We ran r2SCAN meta-GGA on BaGeV₂O₈ (space group P3̄, trigonal) (T/K = 300) and found that its median free path (heat carriers) is 4.4 nm, its median speed (heat carriers) is 2.4 km/s and its median lifetime (heat carriers) is 2.7 ps. When Hf2ZrPt4Sb4 (space group I-42m) (at 600 K) is calculated with r2SCAN meta-GGA, the median free path (heat carriers) is 47 nm, the median speed (heat carriers) is 2.0 km/s and the median lifetime (heat carriers) is 18 ps. When GdO₂ (space group C2/m, monoclinic) (T/K = 300) is calculated with r2SCAN meta-GGA, the median free path (heat carriers) is 40 nm, the median speed (heat carriers) is 2.8 km/s and the median lifetime (heat carriers) is 13 ps. When FeAlO(PO4) (space group P21/c) (at 300 K) is calculated with r2SCAN+U, the median free path (heat carriers) is 63 nm, the median speed (heat carriers) is 3.2 km/s and the median lifetime (heat carriers) is 15 ps. We ran r2SCAN+rVV10 on Rb2TeSe4 (space group C2/m) (at 300 K) and found that its median free path (heat carriers) is 9.0 nm, its median speed (heat carriers) is 1.5 km/s and its median lifetime (heat carriers) is 5.6 ps. When NaNbO₂ (space group P6₃/mmc, hexagonal) (T/K = 600) is calculated with r2SCAN meta-GGA, the median free path (heat carriers) is 16 nm, the median speed (heat carriers) is 4.1 km/s and the median lifetime (heat carriers) is 4.0 ps. We ran r2SCAN+rVV10 on Ge3TeSe2 (space group P3m1) (at 300 K) and found that its median free path (heat carriers) is 7.8 nm, its median speed (heat carriers) is 1.7 km/s and its median lifetime (heat carriers) is 4.6 ps. When Ca₃Mg₂Cu₂P₄ (space group P3̄m1, trigonal) (T/K = 600) is calculated with r2SCAN meta-GGA, the median free path (heat carriers) is 11 nm, the median speed (heat carriers) is 3.1 km/s and the median lifetime (heat carriers) is 3.8 ps. When Li₄Al₃Ge₃O₁₂I sodalite (T/K = 600) is calculated with r2SCAN meta-GGA, the median free path (heat carriers) is 45 nm, the median speed (heat carriers) is 2.6 km/s and the median lifetime (heat carriers) is 12 ps. When α-SmB₃O₆ (T/K = 600) is calculated with r2SCAN meta-GGA, the median free path (heat carriers) is 1.9 nm, the median speed (heat carriers) is 3.4 km/s and the median lifetime (heat carriers) is 0.72 ps. When BaSnF₆ (space group R3̄, rhombohedral) (T/K = 300) is calculated with r2SCAN meta-GGA, the median free path (heat carriers) is 6.0 nm, the median speed (heat carriers) is 1.9 km/s and the median lifetime (heat carriers) is 2.9 ps. When CaY₂Si₂S₈ (space group Cc, monoclinic) (T/K = 300) is calculated with r2SCAN meta-GGA, the median free path (heat carriers) is 6.3 nm, the median speed (heat carriers) is 2.3 km/s and the median lifetime (heat carriers) is 2.4 ps. We ran r2SCAN+U on Co2Mn3O8 (space group Pmn21) (at 600 K) and found that its median free path (heat carriers) is 32 nm, its median speed (heat carriers) is 3.9 km/s and its median lifetime (heat carriers) is 7.5 ps. We ran r2SCAN+rVV10 on Be2(BO3)(OH)·H2O (space group P1) (at 300 K) and found that its median free path (heat carriers) is 15 nm, its median speed (heat carriers) is 4.4 km/s and its median lifetime (heat carriers) is 3.3 ps. We ran r2SCAN meta-GGA on BaBiSbO₆ (space group P3̄1c, trigonal) (T/K = 300) and found that its median free path (heat carriers) is 26 nm, its median speed (heat carriers) is 2.2 km/s and its median lifetime (heat carriers) is 13 ps. We ran r2SCAN meta-GGA on LiCaSb (space group Pnma, orthorhombic) (T/K = 300) and found that its median free path (heat carriers) is 30 nm, its median speed (heat carriers) is 2.3 km/s and its median lifetime (heat carriers) is 13 ps.